DFT results

When Li3N (Cmcm) is calculated with PET-OMAD-S (machine-learned potential), the volume of the unit cell (Z = 4) is 134.7 Å³ and the volume per atom is 8.418 Å³.